{"compound": "LaPdPt2", "space_group": "P4/mmm", "method": "r²SCAN", "unscreened free-electron (Drude) plasma energy [eV]": 5.03, "minimum unscreened plasma energy over polarizations [eV]": 4.43, "lowest-energy plasmon [eV]": 1.13, "transparency window width above the plasmon energy [eV]": 0.00, "opaque-surface solar absorptance α_sol [%]": 50, "VLT (10 nm film) [%]": 17}
{"compound": "π-Cr3NNi2", "method": "r²SCAN", "B0 [GPa]": 155}
{"compound": "SrScInO4", "space_group": "Pmc21", "method": "r²SCAN", "E_f [eV per atom]": -2.94}
{"compound": "tetragonal Br6Rb2Te", "space_group": "I4/m", "system": "free carriers (electrons)", "method": "HSE06+SOC", "Seebeck coefficient α for a doping density of 1e+18/cm³ at 300 K [μV K⁻¹]": -522, "Seebeck coefficient α for a doping density of 1e+19/cm³ at 300 K [μV K⁻¹]": -326, "Seebeck coefficient α for a doping density of 1e+20/cm³ at 300 K [μV K⁻¹]": -146, "Seebeck coefficient α for a doping density of 1e+21/cm³ at 300 K [μV K⁻¹]": -40}
{"compound": "Ca3GeO5", "space_group": "P-43m", "system": "on the lattice of Sr3GeO5", "method": "GGA-PBEsol", "calculated Eg^dir [eV]": 2.259}
{"compound": "CuInTe4Y2", "space_group": "Cmcm", "method": "r2SCAN+rVV10", "zz component of the Y electric-field-gradient tensor in its principal axis system [×10²¹ V/m²]": -0.32, "EFG asymmetry parameter η at the Y site": 0.11, "zz component of the Cu electric-field-gradient tensor in its principal axis system [×10²¹ V/m²]": 2.17, "EFG asymmetry parameter η at the Cu site": 0.78, "absolute value of the nuclear quadrupole coupling constant of copper [MHz]": 11.6, "highest Cu NQR frequency [MHz]": 6.35}
{"compound": "NbO8V3", "space_group": "Cmmm", "method": "r2SCAN+U, harmonic", "lowest optical phonon frequency at Γ from r2SCAN+U (negative if imaginary) [cm^-1]": -196, "max. phonon frequency at q = 0 (r2SCAN+U, without NAC) [cm^-1]": 809, "lowest vibrational frequency among modes that double the unit cell (r2SCAN with Hubbard U, negative for an unstable mode) [cm^-1]": -133, "r2SCAN+U most negative phonon frequency (0 if no imaginary modes) [cm^-1]": -196, "maximum phonon frequency (r2SCAN+U) [cm^-1]": 817}
{"compound": "Fe4Ga9La11", "space_group": "Cmmm", "method": "r²SCAN", "orbital-resolved DOS at EF for La 5d (eV⁻¹ per La atom)": 0.64, "orbital-resolved DOS at EF for La 4f (eV⁻¹ per La atom)": 0.11, "orbital-resolved DOS at EF for Fe 3d (eV⁻¹ per Fe atom)": 1.09, "orbital-resolved DOS at EF for Ga 4s (eV⁻¹ per Ga atom)": 0.024, "orbital-resolved DOS at EF for Ga 4p (eV⁻¹ per Ga atom)": 0.45}